Computed values

The Ti self-interstitial in Al4TiO8 [C2/m, No. 12] (under the most favorable growth conditions for the defect) was studied in r²SCAN with HSE06 band edges (remark: further charges may be stable), where its formation energy (charge +3, Fermi level at VBM) equals -8.73 eV.
Ba2SnTe5 [Cm] was studied in r²SCAN, where its calculated bandgap equals 0.00 eV.
The (100) face of YSnF7 [P2_1, No. 4] (F-terminated, with F and F beneath, from the bulk band edges) was studied in r²SCAN, where its surface ionisation energy equals 10.84 eV.
Pb2Y2ZnW2O12 [R-3, No. 148] was studied in GGA-PBEsol, where its V/N equals 12.5 Å3/atom.